[rev-vdW-DF2] SnCdO2 [P4mm]: unit cell volume (12 atoms) = 225.6 Å³
[DFT (r2SCAN)] HfSnGe4Si2O16 [C2/m]: unit cell volume = 463.2 Å³, number of atoms in the cell = 48
[DFT (LDA)] Cd3SeS2 [Imm2]: unit cell volume (Z = 2) = 304.7 Å³
[r2SCAN+rVV10] CsPbPaS4 [Imma]: unit cell volume = 884.8 Å³, number of formula units Z = 4
[PET-OMat-S (machine-learned potential)] Sc4Y3Te [Cmmm]: unit cell volume (16 atoms) = 474.8 Å³, volume per atom = 29.68 Å³
[PW91] Ti [I4/mmm]: unit cell volume = 34.58 Å³, number of atoms in the cell = 2
[DFT-PBEsol] Ba3IrO6 [C2/m]: unit cell volume = 329.1 Å³, number of formula units Z = 2, volume per atom = 16.45 Å³
[r2SCAN+rVV10] cubic CsNbO3: unit cell volume (Z = 1) = 69.40 Å³
[DFT (r2SCAN)] Tl2CdGeTe4 [I-42m]: unit cell volume = 526.4 Å³, number of atoms in the cell = 16
[DFT (r2SCAN)] Fe4In4Th8As3PO20 [P4mm]: unit cell volume (40 atoms) = 656.8 Å³
[vdW-DF-cx] 2H-WTe2 [P63/mmc]: unit cell volume (Z = 2) = 148.9 Å³, volume per atom = 24.81 Å³
[PBE+D3] chalcopyrite ZnSnP2 [I-42d]: unit cell volume (16 atoms) = 357.9 Å³, volume per atom = 22.37 Å³
[r2SCAN0] Cs2HgSn3S8 [P2_12_12_1]: unit cell volume = 1790 Å³, number of formula units Z = 4
[HSE06+D3] YSbS3 [Pnma]: unit cell volume (Z = 4) = 431.2 Å³
[PET-OMAD-S (machine-learned potential)] TaZr2Ru4Ge2Si2 [Immm]: unit cell volume (Z = 2) = 339.3 Å³
[PET-OMat-S (machine-learned potential)] LaY2ScP4 [Cmmm]: unit cell volume (Z = 2) = 366.8 Å³
[DFT-PBE] YVB4 [Pbam]: unit cell volume = 240.5 Å³, number of atoms in the cell = 24, volume per atom = 10.02 Å³
[PET-OMat-S (machine-learned potential)] MgGePAs [R3m]: unit cell volume (hexagonal axes) = 293.9 Å³, number of formula units Z = 3, volume per atom = 24.49 Å³
[r2SCAN+rVV10] Al2TeS5 [C2/m]: unit cell volume = 688.3 Å³, number of atoms in the cell = 32
[DFT (r2SCAN)] InAlSe2 [I4/mcm]: unit cell volume = 411.7 Å³, number of atoms in the cell = 16
[r2SCAN+rVV10] Rb2VO3 [Cmce]: unit cell volume = 910.6 Å³, number of formula units Z = 8
[r2SCAN-L] tetragonal CsAuI3 perovskite: unit cell volume (Z = 4) = 856.0 Å³
[AM05] Sn5S3Te2 [C2/m]: unit cell volume = 531.2 Å³, number of atoms in the cell = 20
[DFT-PBEsol] Pb3SeTe2 [I4/mmm]: unit cell volume = 381.6 Å³, number of atoms in the cell = 12, volume per atom = 31.80 Å³